DFT results

Zn2TaTi in P4/mmm was studied in DFT (PBEsol), where its second-order elastic constant C12 equals 116.2 GPa, its second-order elastic constant C13 equals 114.0 GPa, its second-order elastic constant C33 equals 196.8 GPa, its second-order elastic constant C44 equals 121.8 GPa, its largest local spin magnetic moment μ_spin equals 0.088 Bohr magnetons and its ν_VRH equals 0.293.